Calculated properties

Within DFT-r2SCAN, Sr3PbHf4Ge4O20 (No. 2) is found to have a magnetic moment of 0.00 μB/atom.

Ca2HfIr3 (No. 194) was studied in DFT-HSE06, where its DOS near E_F (about ±0.4 eV) equals 0.495 states/eV per atom.

C2H2N6O4 (No. 14) (at a pressure of 6 GPa) was studied in DFT (LDA), where its calculated bandgap equals 2.60 eV.

Within r²SCAN+rVV10, Sb(0001) on top of ZnF2(100) (remark: this method failed a lab check: a work of adhesion's change between two substrates) is found to have an interfacial cleavage energy of 0.22 J m-2, a W_ad (capped at 2γ_metal) of 0.22 J m-2 and a wetting angle of 105 °.